First-principles data

Q: What does HSE give for Cu3Ag3Sn4Si6P12 [C2]?
A: The volume of the unit cell is 1078 Å³, the number of formula units Z is 2 and the volume per atom is 19.25 Å³.

Q: What does MACE-MPA-0 (machine-learned potential) give for Cs2MoOCl5 [I4mm]?
A: The unit cell volume (Z = 2) is 564.9 Å³.

Q: What does SevenNet-l3i5 (machine-learned potential) give for MnAl2Si (manganese aluminum silicide) [P63/mmc]?
A: The volume of the conventional unit cell is 108.3 Å³, the number of atoms in the cell is 8 and the volume per atom is 13.53 Å³.

Task: estimate the r²SCAN result for the Li-Rh-Ga compound Li2RhGa [F-43m].
Answer: volume of the conventional unit cell 209.8 Å³ and number of formula units Z 4

Q: What does SevenNet-l3i5 (machine-learned potential) give for antiperovskite Sc3InC [Pm-3m]?
A: The unit cell volume is 94.67 Å³, the number of formula units Z is 1 and the volume per atom is 18.93 Å³.

Task: estimate the GGA-PBEsol result for the Mn-Co-Cu-Ni compound Mn2CoCu3Ni2 [Fmmm].
Answer: unit cell volume (Z = 4) 358.7 Å³ and volume per atom 11.21 Å³

Q: What does r²SCAN give for BaCu2SnS4 (barium copper tin sulfide) [Ama2]?
A: The unit cell volume (Z = 4) is 750.4 Å³.

Q: What does r2SCAN+rVV10 give for Pb5S3Se2 [R-3m]?
A: The unit cell volume (hexagonal axes) is 818.2 Å³ and the number of formula units Z is 3.

Q: What does MACE-MPA-0 (machine-learned potential) give for SrBiBS4 [C2/m]?
A: The volume of the conventional unit cell (Z = 4) is 673.2 Å³.

Task: estimate the r²SCAN result for Mn2Fe2Se5 (manganese iron selenide) [C2].
Answer: unit cell volume (18 atoms) 441.5 Å³

Q: What does GGA-PBEsol give for Pd2NiSi6 (palladium nickel silicide) [I4/mmm]?
A: The conventional cell volume (18 atoms) is 268.1 Å³.

Q: What does r2SCAN+rVV10 give for Bi2SbTe5 [P-3m1]?
A: The volume of the unit cell is 1641 Å³ and the number of atoms in the cell is 48.